Calculated properties

At the r2SCAN+rVV10 level, hexagonal ordered Ta0.5Nb0.5S2 (P-6m2) shows a volume-specific absorption cross-section σ_abs/V of a small sphere in H₂O (400–700 nm) of 5.6 μm²/μm³ and a volume-specific absorption cross-section σ_abs/V of a small sphere in H₂O (700–1350 nm) of 2.2 μm²/μm³.